| formula | symmetry | case | experiment | functional | remark | result |
|---|---|---|---|---|---|---|
| Ti₂Tc₂NiPdAl₂ | P4̄m2 | 1 + 1 superlattice | - | r2SCAN | doubtful: the average over energy may be far from the value at the Fermi level itself, and can even change the other way | average DOS within approximately ±0.4 eV of the Fermi level 0.270 states/eV per atom |
| Hf₅TiN₆ | P2/m | - | - | mBEEF | - | average DOS within approximately ±0.4 eV of the Fermi level 0.327 states/eV per atom |
| silver(I) arsenate | P4̄3n | zinc atom occupying an arsenic lattice site (Zn_{As}), 1 in 4 | - | rMS-RPBEl | - | average DOS within approximately ±0.4 eV of the Fermi level 0.472 states/eV per atom |
| Y₃Au₂Ga | P4/mmm | calcium atom occupying an yttrium lattice site (Ca_{Y}) (next to 4 Au and 4 Ga), 1 in 12 | - | HSE06 | - | average DOS within approximately ±0.4 eV of the Fermi level 0.452 states/eV per atom |
| Ge3Sb2Se3Te3 | Cm | In substituting for Ge (site 2 of 3), 1 in 9 | - | r2SCAN+rVV10+SOC | - | average DOS within approximately ±0.4 eV of the Fermi level 0.274 states/eV per atom |
| CrPt₃ | I4/mmm | spins up-down-up-down | CrPt3 (Pm-3m): ordered moment = 2.22 μB (for Cr, 300 K, ordered alloy) | LDA | - | average DOS within approximately ±0.4 eV of the Fermi level 1.069 states/eV per atom; largest local spin magnetic moment μ_spin 2.126 μ_B; magnetic energy difference ΔE vs. the FM-start calculation -66.05 meV per Cr atom |
| Ti₂V₂SSe₇ | P3m1 | - | - | vdW-DF2 | - | average DOS within approximately ±0.4 eV of the Fermi level 0.487 states/eV per atom; DOS spin polarization near EF -10.74 %; largest local spin magnetic moment μ_spin 1.143 μ_B |
| TiCu₂Al | Fm3̄m | - | - | r2SCAN-L | - | average DOS within approximately ±0.4 eV of the Fermi level 0.459 states/eV per atom |
| SnSi₆C₃Ge₄ | R3m | - | - | GFN1-xTB (tight binding) | - | average DOS within approximately ±0.4 eV of the Fermi level 0.101 states/eV per atom |
| ordered Hf₀.₅Ti₀.₅Ag | Pmm2 | 3 + 3 superlattice | - | r2SCAN | - | average DOS within approximately ±0.4 eV of the Fermi level 0.545 states/eV per atom |
| Eu₂Mg₄AgAu | Amm2 | - | - | r2SCAN | - | average DOS within approximately ±0.4 eV of the Fermi level 1.640 states/eV per atom; DOS spin polarization near EF 69.79 %; GH 22.37 GPa; Young's modulus (Voigt–Reuss–Hill average) 56.84 GPa; highest Γ-point phonon frequency of the simulation cell 233.5 cm^-1; largest local spin magnetic moment μ_spin 6.930 μ_B |
| MgNi₂Al | Fm3̄m | neutral aluminum on the magnesium site (Al_{Mg}), 32-atom cell | - | r2SCAN | - | average DOS within approximately ±0.4 eV of the Fermi level 0.536 states/eV per atom |
| Fe6Co2PtNi | P4mm | Al substituting for Fe (next to 8 Fe), 16.7% Al | - | optB86b-vdW | - | average DOS within approximately ±0.4 eV of the Fermi level 0.887 states/eV per atom; DOS spin polarization near EF -49.67 %; total magnetization of the cell 16.52 μ_B; largest local spin magnetic moment μ_spin 2.793 μ_B |
| La₂Ni₂Sn | P4/mbm | - | - | HSE06 | - | average DOS within approximately ±0.4 eV of the Fermi level 0.494 states/eV per atom |
| BaPtGaSn₂ | I4mm | - | - | OFR2 | - | average DOS within approximately ±0.4 eV of the Fermi level 0.380 states/eV per atom |
| K₂TiNbO₆ | P4mm | - | - | r2SCAN-L | - | average DOS within approximately ±0.4 eV of the Fermi level 0.484 states/eV per atom; largest local spin magnetic moment μ_spin 0.002 μ_B |
| ScZrIr₂ | C2/m | - | - | r2SCAN | - | average DOS within approximately ±0.4 eV of the Fermi level 0.539 states/eV per atom; highest Γ-point phonon frequency of the simulation cell 274.9 cm^-1 |
| Ti2Nb4Mo8AlAg | C2/m | - | - | HSE06 | doubtful: the average over energy may be far from the value at the Fermi level itself, and can even change the other way | average DOS within approximately ±0.4 eV of the Fermi level 0.740 states/eV per atom |
| TiTaCu | P4/nmm | - | - | LDA | - | average DOS within approximately ±0.4 eV of the Fermi level 0.913 states/eV per atom |
| ZnIn2 | Fm-3m | neutral Zn-on-In antisite, 24-atom cell | - | LDA | doubtful | average DOS within approximately ±0.4 eV of the Fermi level 0.348 states/eV per atom |
| TaNb₂MoCo₈ | Cm | neutral cobalt vacancy (V_{Co}) (site 3 of 4), 36-atom cell | - | r2SCAN | - | average DOS within approximately ±0.4 eV of the Fermi level 1.062 states/eV per atom; DOS spin polarization near EF -10.69 %; largest local spin magnetic moment μ_spin 1.832 μ_B |
| Sn₈Si₇C | P1 | neutral silicon vacancy (V_{Si}) (site 3 of 7), 32-atom cell | - | rSCAN | - | average DOS within approximately ±0.4 eV of the Fermi level 0.183 states/eV per atom |
| IrGe | Pnma | - | - | HISS | - | average DOS within approximately ±0.4 eV of the Fermi level 0.378 states/eV per atom |
| AgCu2O4 | C2/c | Cd substituting for Cu, 1 in 8 | - | HSE06 | - | average DOS within approximately ±0.4 eV of the Fermi level 0.180 states/eV per atom |